Simulation summary

orthorhombic magnesium germanium nitride (space group Pna21, No. 33), Mg interstitial migration, ion charge: 2, path: the easiest; r2SCAN on a learned potential's paths; migration barrier: 0.69 eV
ZrVPb (space group I4/mmm), on the lattice of ZrVSb; HSE; calculated bandgap: 0.00 eV